r2SCAN predicts that Ag2ZrF8 in C2/m, #12 has a unit cell volume (Z = 2) of 384.1 Å³ and a volume per atom of 17.46 Å³. HSE06 predicts that Cs2MgSiS4 in P2/c, #13 has a volume of the conventional unit cell (16 atoms) of 522.4 Å³. PBE predicts that lead titanate (PbTiO3) in R3m, #160 has a unit cell volume (hexagonal axes, Z = 3) of 194.0 Å³. r2SCAN+U predicts that indium suboxide (In2O) in P-3m1, #164 has a volume of the unit cell of 61.71 Å³ and a number of atoms in the cell of 3. PBEsol gives ZnTa2S6 in P42/mnm, #136 a unit-cell volume (18 atoms) of 356.6 Å³. PBE+U predicts that Cd3Cr4O6F6 in I-43m has a unit cell volume (38 atoms) of 695.0 Å³. r2SCAN predicts that Sr6Mg7H26 in C2/m, #12 has a conventional cell volume of 922.0 Å³ and a number of atoms in the cell of 78. r2SCAN gives Co10GaB3 in Fm-3m a cell volume of 1111 Å³ and a number of atoms in the cell of 112. PBEsol gives LaCeIr2Ga6 in Amm2, #38 a unit-cell volume (Z = 2) of 380.2 Å³. r2SCAN predicts that Y2CuGa3 in P3m1, #156 has a cell volume of 118.5 Å³ and a number of formula units Z of 1. PET-OMat-S (machine-learned potential) predicts that AgInSn in Cm, #8 has a conventional cell volume of 144.2 Å³ and a number of atoms in the cell of 6. OFR2 predicts that Sc3Sb2Te in P-3m1, #164 has a conventional cell volume (Z = 1) of 149.2 Å³. PBE0 gives AgVO3 in R-3 a cell volume V (hexagonal axes, Z = 6) of 362.5 Å³. PBE predicts that HfZr3C2N2 in C2 has a volume of the conventional unit cell of 199.7 Å³, a number of formula units Z of 2 and a volume per atom of 12.48 Å³. r2SCAN+D3(BJ) predicts that SrZrP2O8 in C2/m, #12 has a unit cell volume (24 atoms) of 329.9 Å³ and a volume per atom of 13.75 Å³. LDA predicts that Sr2IrCoSi2 in P-4m2, #115 has a volume of the conventional unit cell (6 atoms) of 130.5 Å³ and a volume per atom of 21.75 Å³.